r²SCAN+rVV10 run on NbTe3 (Cmcm) finished: unit-cell volume = 429.0 Å³, number of formula units Z = 4, volume per atom = 26.81 Å³
r²SCAN run on SbTeO5F (Imma, no. 74) finished: cell volume V (32 atoms) = 527.4 Å³
optB86b-vdW run on L12 Pd3Y finished: volume of the conventional unit cell = 68.36 Å³, number of atoms in the cell = 4
PET-OMat-S (machine-learned potential) run on Ti3MoAl8 (Cm) finished: cell volume = 376.8 Å³, number of atoms in the cell = 24
PBEsol run on strontium iron silver oxide (Sr2FeAgO6) (R-3, no. 148) finished: unit cell volume (hexagonal axes, Z = 3) = 359.1 Å³, volume per atom = 11.97 Å³
r²SCAN+D3(BJ)-ATM run on Mg-Sc-Sn compound MgScSn2 (P4/mmm, no. 123) finished: unit cell volume = 89.36 Å³, number of atoms in the cell = 4
r²SCAN run on La-In compound LaIn2 (P6/mmm, no. 191) finished: unit cell volume = 84.93 Å³, number of atoms in the cell = 3
r²SCAN run on manganese cobalt aluminum arsenide (Mn2Co4AlAs) (I41/amd, no. 141) finished: conventional cell volume (32 atoms) = 368.3 Å³, volume per atom = 11.51 Å³
r²SCAN run on zirconium rhodium arsenide (ZrRhAs) (P-62m, no. 189) finished: volume of the conventional unit cell (9 atoms) = 149.3 Å³, volume per atom = 16.59 Å³
r²SCANh run on Ta2V4O9 (C2/c) finished: unit cell volume (60 atoms) = 658.2 Å³
HSE06 run on BiSr2SbO6 (P21/c, no. 14) finished: unit-cell volume (20 atoms) = 292.6 Å³, volume per atom = 14.63 Å³
Stillinger-Weber (force field) run on HgCdSTe (P3m1, no. 156) finished: cell volume (4 atoms) = 116.5 Å³